SiSn (P6₃mc, No. 186) | CHGNet 0.3.0 (machine-learned potential) | unit cell volume: 333.3 Å³ | number of formula units Z: 6
CoFe₃Ni₇Pt (Pmmm, No. 47) | HSE06 | unit cell volume (12 atoms): 140.8 Å³